Simulation summary

Ti3In [I4/mmm], +1% uniaxial strain along [001]
functional: HSE06 hybrid DFT
volume: 18 Å³/atom

Ni2O8P2Sr [P-1]
functional: r2SCAN+U
vibrational free energy (50 K): 85 meV/atom
vibrational free energy (100 K): 84 meV/atom
vibrational free energy (200 K): 75 meV/atom
vibrational free energy (298 K): 61 meV/atom
vibrational free energy (600 K): -17 meV/atom
vibrational free energy (1000 K): -172 meV/atom

AgMg2Zn6 [C2/m]
functional: r2SCAN meta-GGA
shear modulus: 27.3 GPa
Young's modulus: 73.0 GPa
Poisson ratio: 0.34
density: 6.24 g/cm³
hydrostatic bulk modulus: 71.9 GPa
universal anisotropy index: 3.0

Gd3NbO4S3 [Pna21]
functional: r2SCAN meta-GGA
magnetic moment: 0.0 μB/atom

AsRh4Sn3Sr2 [P-4m2]
functional: r2SCAN meta-GGA
field gradient Vzz (Sr): -1.03 ×10²¹ V/m²
field gradient's asymmetry (Sr): 0.12
quadrupole coupling size (Sr): 7.63 MHz
highest NQR line (Sr): 1.27 MHz
field gradient Vzz (As): -8.93 ×10²¹ V/m²
field gradient's asymmetry (As): 0.00

MgRuSi [Pnma]
functional: r2SCAN meta-GGA
interband ε2 (0.5 eV): 52
interband ε2 (0.75 eV): 42
interband ε2 (1 eV): 31
interband ε2 (1.25 eV): 32
interband ε2 (1.5 eV): 30
interband ε2 (2 eV): 19

S8V9 [P1]
functional: r2SCAN meta-GGA
electrons per atom (filled shells, V 3d): 3.9
band centre from the valence band top (filled shells, V 3d): -2.10 eV
electrons per atom (filled shells, S 3p): 4.7
band centre from the valence band top (filled shells, S 3p): -4.68 eV

Co4CuGaSe8 [F-43m]
functional: r2SCAN meta-GGA
bulk modulus: 97 GPa